Task: estimate the PET-OMAD-S (machine-learned potential) result for SnSi3 (P3m1).
Answer: unit-cell volume (4 atoms) 92.99 Å³

Task: estimate the r2SCAN+rVV10 result for C11H9FN2O5 (P-1).
Answer: unit-cell volume 542.6 Å³, number of formula units Z 2 and volume per atom 9.690 Å³

Task: estimate the DFT-r2SCAN result for NaCu5S3 (P6_322).
Answer: unit-cell volume (18 atoms) 288.9 Å³ and volume per atom 16.05 Å³

Q: What does PET-MAD-S 1.6+D3(BJ) (machine-learned potential) give for TiSn3Si4S16 (I-4m2)?
A: The unit-cell volume (Z = 2) is 1107 Å³.

Q: What does r2SCAN0 give for Mg2SiO4 (Cmc2_1)?
A: The unit-cell volume (Z = 4) is 237.4 Å³.

Task: estimate the DFT-r2SCAN result for BaMoO3(SeO3) (P2_1/c).
Answer: unit-cell volume (Z = 4) 536.0 Å³

Task: estimate the HSE06+D3 result for 1T-TiS2 (P-3m1).
Answer: unit-cell volume 53.67 Å³, number of atoms in the cell 3 and volume per atom 17.89 Å³

Task: estimate the DFT (LDA) result for Ti2InN (P6_3/mmc).
Answer: unit-cell volume 109.9 Å³ and number of formula units Z 2

Q: What does DFT (LDA) give for WMoC (P3m1)?
A: The unit-cell volume is 36.12 Å³ and the number of atoms in the cell is 3.

Task: estimate the DFT-PBE result for CsTl(BF4)2 (I-4m2).
Answer: unit-cell volume 422.2 Å³ and number of formula units Z 2

Q: What does LAK give for Ge3SiO8 (C2/m)?
A: The unit-cell volume is 216.7 Å³, the number of formula units Z is 2 and the volume per atom is 9.030 Å³.

Task: estimate the DFT-r2SCAN result for Dy2PbN (P6_3/mmc).
Answer: unit-cell volume 168.6 Å³ and number of formula units Z 2

Task: estimate the DFT-PBEsol result for Zn4HgS5 (R3m).
Answer: unit-cell volume (hexagonal axes) 609.7 Å³, number of formula units Z 3 and volume per atom 20.32 Å³

Task: estimate the SevenNet-l3i5 (machine-learned potential) result for BaSr8Ca4 (I4/m).
Answer: unit-cell volume (Z = 2) 1329 Å³

Q: What does PET-MAD-S 1.6 (machine-learned potential) give for Au7Ag (Pmmm)?
A: The unit-cell volume is 142.1 Å³ and the number of atoms in the cell is 8.

Q: What does DFT-r2SCAN give for Y3Pt (Pnma)?
A: The unit-cell volume is 448.5 Å³, the number of formula units Z is 4 and the volume per atom is 28.03 Å³.

Q: What does HISS give for Ag2CdGeTe4 (I-4)?
A: The unit-cell volume (Z = 2) is 512.9 Å³.

Task: estimate the DFT-r2SCAN result for FeRuO4 (I4_1md).
Answer: unit-cell volume 247.9 Å³, number of atoms in the cell 24 and volume per atom 10.33 Å³

Q: What does DFT-r2SCAN give for Tl2U2O7 (C2/m)?
A: The unit-cell volume is 400.4 Å³ and the number of formula units Z is 2.

Q: What does BLYP give for pyrite-type MnS2?
A: The unit-cell volume is 233.8 Å³, the number of formula units Z is 4 and the volume per atom is 19.48 Å³.

Task: estimate the Stillinger-Weber (force field) result for Hg3Zn2Te5 (Cm).
Answer: unit-cell volume (20 atoms) 628.9 Å³ and volume per atom 31.44 Å³

Q: What does MS2 give for cubic Laves phase NdPt2?
A: The unit-cell volume (24 atoms) is 452.6 Å³ and the volume per atom is 18.86 Å³.

Task: estimate the SOGGA result for Ti2TaNi (P4/mmm) (remark: doubtful: it relaxed to a cell whose proportions differ from the given one's by over 8%).
Answer: unit-cell volume 60.01 Å³ and number of atoms in the cell 4

Task: estimate the r2SCAN+D3(BJ)+SOC result for NaZnP (P-6m2).
Answer: unit-cell volume 59.95 Å³ and number of formula units Z 1